Simulation summary

Task: estimate the r²SCAN with HSE06 band edges result for cobalt incorporated on the copper sublattice (Co_{Cu}) in CaCu₂S₂ (#164) (remark: further charges may be stable).
Answer: (1+/0) level relative to the valence band maximum 0.80 eV and (1+/0) level's depth below the conduction band minimum 1.62 eV

Q: What does DFT-HSE06 give for selenium incorporated on the antimony sublattice (Se_{Sb}) in half-Heusler ScNiSb (remark: further charges may be stable)?
A: The (1+/0) level relative to the valence band maximum is 0.37 eV and the (1+/0) level's depth below the conduction band minimum is 0.03 eV.

Q: What does r²SCAN with HSE06 band edges give for scandium on the copper site (Sc_{Cu}) in BaCuScS₃ (#63) (remark: further charges may be stable)?
A: The (2+/1+) level relative to the valence band maximum is 1.64 eV, the (2+/1+) level's depth below the conduction band minimum is 0.13 eV, the (1+/0) level relative to the valence band maximum is 1.74 eV and the (1+/0) level's depth below the conduction band minimum is 0.03 eV.

Task: estimate the DFT-HSE06 result for antimony incorporated on the germanium sublattice (Sb_{Ge}) in alpha-Ga₄GeO₈ (#12) (remark: further charges may be stable).
Answer: (1+/0) level relative to the valence band maximum 4.24 eV and (1+/0) level's depth below the conduction band minimum 0.04 eV

Task: estimate the DD-RSH-CAM result for a potassium-site vacancy (V_{K}) in K₂Mg₂AsP (#99) (Wyckoff position 1a (0, 0, 0)).
Answer: (0/1-) level relative to the valence band maximum 0.15 eV and (0/1-) level's depth below the conduction band minimum 2.54 eV

Q: What does DFT-HSE06 give for a copper-site vacancy (V_{Cu}) in Cu₂MgTiS₄ (#121)?
A: The (0/1-) level relative to the valence band maximum is 0.16 eV and the (0/1-) level's depth below the conduction band minimum is 1.79 eV.

Task: estimate the DFT-r2SCAN result for a boron–vacancy defect pair (B_{C}–V_{C}) in 4H-silicon carbide (remark: at or just beyond a band edge in HSE06).
Answer: (1-/2-) level relative to the valence band maximum 2.68 eV

Q: What does DFT-HSE06 give for the oxygen self-interstitial (Oᵢ) in Ca₅Ge₃O₁₁ (#2)?
A: The (1+/0) level relative to the valence band maximum is 0.75 eV, the (1+/0) level's depth below the conduction band minimum is 4.44 eV, the (0/1-) level relative to the valence band maximum is 2.62 eV, the (0/1-) level's depth below the conduction band minimum is 2.57 eV, the (1-/2-) level relative to the valence band maximum is 2.85 eV and the (1-/2-) level's depth below the conduction band minimum is 2.35 eV.

Task: estimate the DD-RSH-CAM result for vanadium incorporated on the aluminum sublattice in BABF (#190).
Answer: (1-/2-) level relative to the valence band maximum 10.57 eV

Task: estimate the DFT-HSE06 result for a carbon–vacancy defect pair (C_{P}–V_{In}) in zinc-blende indium(III) phosphide (#216) (remark: C_P–v_In(+3) can rearrange into a lower defect; C_P–v_In(+1) can rearrange into a lower defect; C_P–v_In can rearrange into a lower defect).
Answer: (3+/1+) level relative to the valence band maximum 0.15 eV and (3+/1+) level's depth below the conduction band minimum 1.20 eV

Q: What does DD-RSH-CAM give for O vacancy in YAG (Y3Al5O12) (Ia-3d) (remark: further charges may be stable)?
A: The (2+/1+) level relative to the valence band maximum is 4.90 eV, the (2+/1+) level's depth below the conduction band minimum is 3.25 eV, the (1+/0) level relative to the valence band maximum is 5.20 eV and the (1+/0) level's depth below the conduction band minimum is 2.94 eV.

Task: estimate the DD-RSH-CAM result for nitrogen incorporated on the oxygen sublattice (N_{O}) in Li₄Ca(BO₃)₂ (#58) (Wyckoff site 4g, x = 0.25, y = 0.86, z = 0).
Answer: (2+/1+) level relative to the valence band maximum 0.79 eV, (2+/1+) level's depth below the conduction band minimum 8.48 eV, (1+/0) level relative to the valence band maximum 2.43 eV, (1+/0) level's depth below the conduction band minimum 6.85 eV, (0/1-) level relative to the valence band maximum 5.24 eV and (0/1-) level's depth below the conduction band minimum 4.04 eV

Q: What does r²SCAN with HSE06 band edges give for nitrogen incorporated on the oxygen sublattice (N_{O}) in Sr₂RhSbO₆ (#14) (reduced coordinates (0.32, 0.01, 0.26), position 4e) (remark: further charges may be stable)?
A: The (0/1-) level relative to the valence band maximum is 1.69 eV and the (0/1-) level's depth below the conduction band minimum is 0.33 eV.

Task: estimate the DFT-r2SCAN result for a magnesium–yttrium defect pair (Mg_{Ti}–Y_{Ti}) in anatase titania (#141).
Answer: (1-/3-) level relative to the valence band maximum 0.67 eV

Q: What does r²SCAN+rVV10 with HSE06 band edges give for the hydrogen self-interstitial (Hᵢ) in Rb₂(OH)Br (#11)?
A: The (1+/0) level relative to the valence band maximum is 3.49 eV and the (1+/0) level's depth below the conduction band minimum is 1.56 eV.

Task: estimate the DFT-HSE06 result for the bromine interstitial (Brᵢ) in amorphous O-Zr (33.3 at.% Zr, balance O) (averaged over sites) (remark: this method failed its lab check; a learned potential made the glass).
Answer: (1+/0) level relative to the valence band maximum 2.62 eV, (1+/0) level's depth below the conduction band minimum 2.59 eV, (0/1-) level relative to the valence band maximum 1.41 eV, (0/1-) level's depth below the conduction band minimum 3.80 eV, (1+/1-) level relative to the valence band maximum 2.02 eV and (1+/1-) level's depth below the conduction band minimum 3.19 eV

Q: What does DFT-HSE06 give for a tellurium-site vacancy (V_{Te}) in CaAl₂Te₄ (#125)?
A: The (2+/0) level relative to the valence band maximum is 0.86 eV and the (2+/0) level's depth below the conduction band minimum is 1.12 eV.

Task: estimate the r²SCAN with HSE06 band edges result for Te on Sb's site in CaAgSb (Pnma) (remark: further charges may be stable).
Answer: (1+/0) level relative to the valence band maximum 0.40 eV and (1+/0) level's depth below the conduction band minimum 0.02 eV

Task: estimate the DD-RSH-CAM result for an oxygen-site vacancy (V_{O}) in Lu₂Ti₄O₁₁ (#15) (8f lattice site located at 0.13, 0.2, 0.95) (remark: further charges may be stable).
Answer: (2+/1+) level relative to the valence band maximum 4.40 eV, (2+/1+) level's depth below the conduction band minimum 1.61 eV, (1+/0) level relative to the valence band maximum 4.67 eV and (1+/0) level's depth below the conduction band minimum 1.34 eV

Task: estimate the r²SCAN with HSE06 band edges result for silicon incorporated on the vanadium sublattice (Si_{V}) in BiMgVO₅ (#14) (remark: further charges may be stable).
Answer: (0/1-) level relative to the valence band maximum 1.19 eV and (0/1-) level's depth below the conduction band minimum 3.21 eV

Q: What does DFT-HSE06 give for a scandium–strontium defect pair (Sc_{Hf}–Sr_{Hf}) in monoclinic hafnia (#14) (remark: the host may rearrange around Sc_Hf–Sr_Hf(0); the host may rearrange around Sc_Hf–Sr_Hf(-1))?
A: The (0/1-) level relative to the valence band maximum is 0.91 eV and the (0/1-) level's depth below the conduction band minimum is 4.78 eV.

Q: What does r²SCAN with HSE06 band edges give for the oxygen self-interstitial (Oᵢ) in orthorhombic PZO (remark: From another starting structure this defect rearranged the whole cell, so a lower form exists, its energies are upper limits, and its levels may be wrong)?
A: The (2+/0) level relative to the valence band maximum is 0.66 eV, the (2+/0) level's depth below the conduction band minimum is 3.20 eV, the (0/2-) level relative to the valence band maximum is 1.36 eV and the (0/2-) level's depth below the conduction band minimum is 2.49 eV.

Task: estimate the DFT-HSE06 result for fluorine incorporated on the sulfur sublattice (F_{S}) in copper zinc tin sulfide (#31) (Wyckoff position 2a (0, 0.32, 0.87)) (remark: further charges may be stable).
Answer: (1+/1-) level relative to the valence band maximum 0.79 eV and (1+/1-) level's depth below the conduction band minimum 0.43 eV

Task: estimate the DFT-HSE06 result for a niobium–vacancy defect pair (Nb_{Ti}–V_{Ti}) in tetragonal STO (#140) (remark: sensitive to the host's soft mode; the perfect host can distort, which the reference lacks; the host may rearrange around Nb_Ti–v_Ti(+1); Nb_Ti–v_Ti can rearrange into a lower defect).
Answer: (1+/3-) level relative to the valence band maximum 1.23 eV